[r²SCAN] KO6Se2Y in No. 62: energy above the hull (EAH) = 0.0 meV atom⁻¹, crystal binding energy relative to isolated atoms = 4.65 eV/atom, mass density = 3.78 g/cc [expt.: density 3.831 g/cm³ (calculated from X-ray cell)]
[r²SCAN] AlCuLa in No. 62: 3p-projected electron count per Al site in the occupied bands = 2.2, EF-referenced center of mass of the occupied Al 3p partial DOS = -2.03 eV
[SevenNet-l3i5 (machine-learned potential)] ordered MgS0.5Se0.5 in No. 156: elastic tensor component C44 = 15.79 GPa, Hill-averaged Poisson ratio = 0.341, longitudinal sound velocity vl (polycrystalline) = 5.257 km/s, transverse sound velocity vt of the polycrystalline aggregate = 2.583 km/s, Debye temperature from elastic constants = 295.3 K
[r2SCAN+rVV10] hexagonal AlB2(0001) deposited on hexagonal WB2(0001): interface separation energy = 6.14 J m⁻², minimum interfacial distance = 2.43 angstrom, ΔΦ (AlB2 relative to WB2) = 0.724 eV
[r²SCAN] Co2Ge2Pr in No. 139: dω/dP of the highest-frequency phonon = 3.9 cm-1/GPa, Gruneisen parameter of the highest phonon mode = 1.57, minimum of −∂ln ωi/∂ln V over modes with ωi ≥ 50 cm-1 = 1.3, bulk modulus = 110 GPa
[r²SCAN] AtCa2NaO6 in No. 14: cell volume per atom = 13.5 Å^3/atom
[r²SCAN] BiInO8Ta2 in No. 2: cell volume per atom = 12.8 Å^3/atom
[HSE06 with spin–orbit coupling] BiO8ScV2 in No. 164, p-type conduction: (S²σ/τ)_max at room temperature = 18 ×10¹⁰ W/(m K² s), (S²σ/τ)_max at T = 600 K = 35 ×10¹⁰ W/(m K² s), (S²σ/τ)_max at T = 900 K = 47 ×10¹⁰ W/(m K² s)
[r²SCAN] AgPtSc2 in No. 123: cell volume per atom = 18.7 Å^3/atom
[r²SCAN] CrIn2MgRh4 in No. 123: free-carrier plasma frequency = 2.11 eV, root-mean-square Fermi velocity = 1.88 ×10⁵ m/s, electrical resistivity times electron MFP = 25.8 ×10⁻¹⁶ Ω m², plasma frequency along the direction where it is lowest = 2.09 eV, ħω_p (max) = 2.13 eV, ρλ along the most favorable axis = 25.8 ×10⁻¹⁶ Ω m²
[WC] Al3Nb2Zn in No. 194, nickel dopant on a zinc site, 1 of 6 replaced (remark: doubtful: it includes the strain energy of another functional's geometry): ΔE_sub = -1.49 eV
[r²SCAN] GaLa2Rh2 in No. 64: superconducting critical temperature Tc at μ* = 0.10 = 9.6 K, superconducting critical temperature Tc at μ* = 0.16 = 7.3 K